First-principles data

[HSE06] Zr3Pt2 (space group P-3m1): minimum optical phonon frequency ω_min at the Γ point (imaginary modes negative) = 65.46 cm⁻¹
[rVV10] Ge4SF6 (space group R3), pressurized to 6 GPa (remark: doubtful: it relaxed to a cell whose proportions differ from the given one's by over 8%): minimum optical phonon frequency ω_min at the Γ point (imaginary modes negative) = 81.44 cm⁻¹
[N12] NiAlGe (space group F-43m): minimum optical phonon frequency ω_min at the Γ point (imaginary modes negative) = 215.8 cm⁻¹
[PBEsol] ordered In0.25Al0.75As0.5Sb0.5 (space group R3m), under biaxial strain of -3% in the (0001) plane: minimum optical phonon frequency ω_min at the Γ point (imaginary modes negative) = 36.98 cm⁻¹
[r2SCAN] CaLaCuGa (space group F-43m): minimum optical phonon frequency ω_min at the Γ point (imaginary modes negative) = 66.92 cm⁻¹
[SOGGA] Hg3NCl3 (space group Pm) (remark: doubtful): minimum optical phonon frequency ω_min at the Γ point (imaginary modes negative) = 16.19 cm⁻¹
[HSE06+D3(BJ)] Te4Sb3AsBr4 (space group Cm): minimum optical phonon frequency ω_min at the Γ point (imaginary modes negative) = 36.96 cm⁻¹
[N12] ordered GaP0.6Sb0.4 (space group R3m), uniaxial strain ε = +1.6% along [11-20]: minimum optical phonon frequency ω_min at the Γ point (imaginary modes negative) = 39.04 cm⁻¹
[PET-OMAD-S+D3(BJ) (machine-learned potential)] perfluoropentacene (C22F14) (space group C2/m), pressurized to 8 GPa: minimum optical phonon frequency ω_min at the Γ point (imaginary modes negative) = 31.16 cm⁻¹
[PBEsol] Cd2ZnO3 (space group Cc), pressurized to 10 GPa: minimum optical phonon frequency ω_min at the Γ point (imaginary modes negative) = 66.63 cm⁻¹
[CHGNet 0.3.0 (machine-learned potential)] FeB-type TiSi (space group Pnma), +1.12% shear strain between [100] and [010]: minimum optical phonon frequency ω_min at the Γ point (imaginary modes negative) = 121.2 cm⁻¹
[r2SCAN+D3(BJ)] ZnHfN2 (space group I-42d): minimum optical phonon frequency ω_min at the Γ point (imaginary modes negative) = 135.7 cm⁻¹, mean high-frequency relative permittivity = 6.279, directionally averaged long-wavelength refractive index = 2.506, birefringence (n_e − n_o) = 0.061
[LC-ωPBE] ordered Cd0.75Mg0.25S0.75Te0.25 (space group R3m): minimum optical phonon frequency ω_min at the Γ point (imaginary modes negative) = 53.87 cm⁻¹
[PBEsol] RbLiZnS2 (space group C2/c): minimum optical phonon frequency ω_min at the Γ point (imaginary modes negative) = 41.62 cm⁻¹, mean high-frequency relative permittivity = 4.457, directionally averaged long-wavelength refractive index = 2.111
[PET-MAD-S 1.6 (machine-learned potential)] Ga2AlAsN2 (space group P3m1): minimum optical phonon frequency ω_min at the Γ point (imaginary modes negative) = 88.28 cm⁻¹
[MACE-MPA-0 (machine-learned potential)] TaMn4Ru (space group F-43m), under biaxial strain of -2% in the (111) plane: minimum optical phonon frequency ω_min at the Γ point (imaginary modes negative) = -30.29 cm⁻¹